First-principles data

Crystal; Space group; Theory; Result
TiMo2Sb; P4/nmm; r2SCAN; "unit cell volume 150.2 Å³; number of atoms in the cell 8"
C54-titanium disilicide; -; r2SCAN; "unit-cell volume 335.7 Å³; number of atoms in the cell 24"